* V3CrFe2 [P-3m1]: r2SCAN cell volume V 77.04 Å³, number of formula units Z 1
* Pd4Al3Pb [R3]: PET-MAD-S 1.6 (machine-learned potential) volume of the unit cell (hexagonal axes) 382.8 Å³, number of atoms in the cell 24
* TaP (tantalum phosphide) [Fm-3m]: PET-OMAD-S (machine-learned potential) volume of the unit cell 126.3 Å³, number of formula units Z 4
* Ba₃SrCu₂Se₄ [P2₁/m]: r2SCAN cell volume V 2456 Å³, number of atoms in the cell 80
* YTa3O9 [P21/m]: MS2 cell volume V (26 atoms) 320.6 Å³, volume per atom 12.33 Å³
* LaCuOSe (lanthanum copper oxyselenide) [P4/nmm]: revPBE+D3 unit-cell volume (Z = 2) 138.6 Å³
* YAlI₄ [C2/m]: r²SCAN+rVV10 unit-cell volume (12 atoms) 480.6 Å³, volume per atom 40.05 Å³
* Ba3InBi3 [Pnma]: r²SCAN+rVV10 unit cell volume 1140 Å³, number of formula units Z 4